Computed values

Crystal  Space group  Case  Functional  Remark  Lowest stable charge [e]
rutile tin(IV) oxide  -  Al–Ga defect pair (Al_Sn–Ga_Sn)  hybrid DFT (HSE06)  shallow levels aren't counted  -2
alpha-aluminum(III) oxide  #167  C–Cu defect pair (C_O–Cuᵢ)  hybrid DFT (HSE06)  the host may rearrange around C_O–Cu_i(-3); a level of C_O–Cu_i may be missing; shallow levels aren't counted  -3
2H-tungsten(IV) selenide  -  selenium–tungsten divacancy (V_Se–V_W)  hybrid DFT (HSE06)  v_Se–v_W(-3) may not be converged; shallow levels aren't counted  -3
quartz-type germanium(IV) oxide  -  Ge vacancy (V_Ge)  hybrid DFT (HSE06)  v_Ge(-4) may not be converged; v_Ge can rearrange into a lower defect; shallow levels aren't counted  -4
hexagonal La2O3  P-3m1  Hf on La's site next to Si on La's site  hybrid DFT (HSE06)  Hf_La–Si_La(-2) has rearranged away from the named sites; the host may rearrange around Hf_La–Si_La(-2); shallow levels aren't counted  -2
wurtzite gallium mononitride  -  C–Li defect pair (C_Ga–Li_Ga)  hybrid DFT (HSE06)  shallow levels aren't counted  -1
zinc blende gallium(III) antimonide  #216  Sb vacancy (V_Sb)  hybrid DFT (HSE06)  v_Sb(-1) can rearrange into a lower defect; v_Sb can rearrange into a lower defect; shallow levels aren't counted  -1
monoclinic ZrO2  P21/c  Mg on Zr's site next to a vacancy of O  hybrid DFT (HSE06)  shallow levels aren't counted  -2
cubic yttrium sesquioxide  -  Ge–O defect pair (Ge_Y–Oᵢ)  hybrid DFT (HSE06)  shallow levels aren't counted  -3